tetragonal Ti4GaSi (space group I422, #97) by PBEsol+DMFT → maximum dynamically screened moment of a d shell in the paramagnetic state 0.144 μB, max. d-shell μ_inst 1.650 μB, effective mass enhancement 1.180
Nb2Pt3 (space group Immm) by PBEsol+DMFT → maximum dynamically screened moment of a d shell in the paramagnetic state 0.079 μB, max. d-shell μ_inst 1.721 μB, effective mass enhancement 1.072